orthorhombic Ti<sub>3</sub>VMo<sub>4</sub>Pd<sub>4</sub> (space group Amm2); SevenNet-l3i5 (machine-learned potential); unit cell volume (Z = 2) 375.2 Å³
orthorhombic RbNaAu<sub>2</sub>Te<sub>2</sub> (space group Pmma); r2SCAN+rVV10; volume of the conventional unit cell 376.2 Å³; number of atoms in the cell 12; volume per atom 31.35 Å³
orthorhombic Ta<sub>3</sub>V<sub>2</sub>Re<sub>6</sub>Si (space group Cmmm); GGA-PBEsol; volume of the unit cell 354.4 Å³; number of formula units Z 2
cubic Be<sub>4</sub>FeSi (space group F-43m); AM05; conventional cell volume (Z = 4) 195.8 Å³